Formula, Symmetry, Theory, Néel temperature from linear-response theory [K]
SrOs2O6, "P-31m, No. 162", "r2SCAN linear response, Monte Carlo", 363